Calculated properties

At the TM level, famatinite Cu3SbS4 [I-42m] (+2.4% biaxial strain in the (100) plane) shows a calculated band gap of 0.00 eV. Experiment gives unstrained Cu3SbS4 (famatinite, I-42m) a band gap of 0.74 eV (298 K).
At the r²SCAN level, Pd₂PtSn₈ [P-1] shows a Pd 4d PDOS at EF (states/eV/Pd atom) of 0.19, a Pt 5d PDOS at EF (states/eV/Pt atom) of 0.22, a Sn 5s PDOS at EF (states/eV/Sn atom) of 0.080 and a Sn 5p PDOS at EF (states/eV/Sn atom) of 0.46.
According to r²SCAN, Al₄Ba₂Ga₃Sn [P-4m2] has a modulus of elasticity in shear of 37.2 GPa, a modulus of elasticity of 90.5 GPa, a Poisson ratio (ν) of 0.22, a theoretical density of 4.96 g/cm^3, a modulus of hydrostatic compression of 53.4 GPa and an A^U of 0.67.
According to r²SCAN+U, BaVAs2O8 [P21/c] (at 600 K) has a median mean free path Λ of thermal energy carriers of 4.1 nm, a median speed of heat-carrying phonons of 2.0 km/s and a median lifetime of the phonons responsible for heat conduction of 2.2 ps.